{"formula": "Co4CeB4", "sg": "#137", "xc": "r2SCAN meta-GGA", "small-sphere absorption in water over the 400–700 nm range [μm²/μm³]": 13, "small-sphere absorption in water over the 700–1350 nm range [μm²/μm³]": 3.3}
{"formula": "Sc3LaO6", "sg": "#146", "xc": "HSE06 hybrid DFT", "calculated direct band gap [eV]": 6.102}
{"formula": "lead(IV) sulfide (PbS2)", "sg": "#140", "xc": "HSE06 hybrid DFT", "calculated VBM–CBM gap [eV]": 0.56}
{"formula": "AuSrBaSb", "sg": "#216", "xc": "r2SCANh", "volume [A^3/atom]": 33.0}